DFT results

A neutral V_Cs center (6-fold site) in glaserite-type Cs1.5Na0.5MoO4 (28-atom cell) was studied in r2SCAN meta-GGA, where its mean outward relaxation of the nearest neighbours around the defect equals 0.141 Å and its greatest distance moved by any host atom equals 0.170 Å.
A neutral V_Rh center in tetragonal Rh4Pt (I4/m, No. 87) (30-atom cell) was studied in r2SCAN meta-GGA, where its mean outward relaxation of the nearest neighbours around the defect equals -0.036 Å and its greatest distance moved by any host atom equals 0.076 Å.
Within r2SCAN meta-GGA, a neutral V_Al center (next to 9 Al and 3 Ni) in monoclinic NiCuAl2 (Cm, No. 8) (36-atom cell) is found to have a mean outward relaxation of the nearest neighbours around the defect of -0.040 Å and a greatest distance moved by any host atom of 0.092 Å.
Within r2SCAN meta-GGA, a neutral V_O center (next to 1 Mg, 2 Sn and 1 Zn) in orthorhombic MgZnSnO4 (Imma, No. 74) (28-atom cell) is found to have a mean outward relaxation of the nearest neighbours around the defect of 0.011 Å and a greatest distance moved by any host atom of 0.155 Å.
A neutral V_N center (site 9 of 9) in triclinic BiN9 (P-1, No. 2) (40-atom cell) was studied in r2SCAN+D3(BJ), where its mean outward relaxation of the nearest neighbours around the defect equals -0.724 Å and its greatest distance moved by any host atom equals 0.876 Å.
A neutral V_O center (site 2 of 5) in orthorhombic Y3WO7 (C2221, No. 20) (44-atom cell) was studied in r2SCAN meta-GGA, where its mean outward relaxation of the nearest neighbours around the defect equals -0.547 Å and its greatest distance moved by any host atom equals 0.576 Å.
Within r2SCAN meta-GGA, a neutral V_Al center in monoclinic ordered Ga1.5Al0.5NAs (Pm, No. 6) (32-atom cell) is found to have a mean outward relaxation of the nearest neighbours around the defect of 0.669 Å and a greatest distance moved by any host atom of 0.708 Å.
A neutral V_S center (site 1 of 3) in monoclinic K2Sn2S5 (C2/c, No. 15) (36-atom cell) was studied in HSE06 hybrid DFT, where its mean outward relaxation of the nearest neighbours around the defect equals -0.293 Å and its greatest distance moved by any host atom equals 0.350 Å.
Within r2SCAN meta-GGA, a neutral Mg_Ag center in orthorhombic CsMgAgS2 (Cmme, No. 67) (30-atom cell) is found to have a mean outward relaxation of the nearest neighbours around the defect of 0.091 Å and a greatest distance moved by any host atom of 0.097 Å.
A neutral V_Mo center (site 2 of 4) in cubic Mo15Co (Pm-3m, No. 221) (32-atom cell) was studied in r2SCAN meta-GGA, where its mean outward relaxation of the nearest neighbours around the defect equals -0.016 Å and its greatest distance moved by any host atom equals 0.026 Å.
Within r2SCAN meta-GGA, a neutral As_In center (site 1 of 2) in trigonal InGa2N2As (P3m1, No. 156) (48-atom cell) is found to have a mean outward relaxation of the nearest neighbours around the defect of -0.047 Å and a greatest distance moved by any host atom of 0.139 Å.
A neutral V_Se center (site 2 of 2) in monoclinic Ag2NiCr2Se6 (C2/m, No. 12) (33-atom cell) was studied in r2SCAN meta-GGA, where its mean outward relaxation of the nearest neighbours around the defect equals -0.500 Å and its greatest distance moved by any host atom equals 2.680 Å.
A neutral S_Se center in monoclinic Na2Ga2O2SSe (Pm, No. 6) (32-atom cell) was studied in HSE06 hybrid DFT, where its mean outward relaxation of the nearest neighbours around the defect equals -0.043 Å and its greatest distance moved by any host atom equals 0.074 Å.
A neutral Mg_Zr center (next to 4 Mg, 2 Sc and 6 Zr) in orthorhombic MgScZr2 (Pmm2, No. 25) (32-atom cell) was studied in r2SCAN meta-GGA, where its mean outward relaxation of the nearest neighbours around the defect equals 0.019 Å and its greatest distance moved by any host atom equals 0.088 Å.
A neutral V_Mo center in hexagonal TiMoN2 (P63/mmc, No. 194) (32-atom cell) was studied in r2SCAN meta-GGA, where its mean outward relaxation of the nearest neighbours around the defect equals 0.098 Å and its greatest distance moved by any host atom equals 0.281 Å.
A neutral Ge vacancy (site 9 of 9) in Sn7Ge9 (P3m1) (48-atom cell) was studied in r2SCAN meta-GGA, where its mean outward relaxation of the nearest neighbours around the defect equals -0.394 Å and its greatest distance moved by any host atom equals 0.430 Å.
A neutral V_S center (site 1 of 2) in monoclinic La8P4S3 (C2/m, No. 12) (30-atom cell) was studied in r2SCAN meta-GGA, where its mean outward relaxation of the nearest neighbours around the defect equals 0.036 Å and its greatest distance moved by any host atom equals 0.048 Å.
Within HSE06 hybrid DFT, a neutral V_Te center (site 1 of 3) in orthorhombic ordered Mg0.25Hg0.75Te (Pmn21, No. 31) (32-atom cell) is found to have a mean outward relaxation of the nearest neighbours around the defect of -0.096 Å and a greatest distance moved by any host atom of 1.854 Å.
Within r2SCAN meta-GGA, a neutral Ge_Ti center in monoclinic TiGe3O8 (P2/m, No. 10) (48-atom cell) is found to have a mean outward relaxation of the nearest neighbours around the defect of -0.047 Å and a greatest distance moved by any host atom of 0.049 Å.